First-principles data

Within PET-OMAD-S (machine-learned potential), AlInScN3 (P3m1, no. 156) is found to have a lowest zone-center optical phonon frequency (negative if imaginary) of 132.8 cm-1, a directionally averaged linear coefficient of thermal expansion (CTE) at 300 K of 9.515 ppm/°C, a linear thermal expansivity normal to the c-axis at 300 K of 11.06 ppm/°C, a linear expansion coefficient α∥c at 300 K of 6.423 ppm/°C, an average Grüneisen parameter at 300 K of 1.997 and a Cp (300 K) of 117.60 J/(mol K).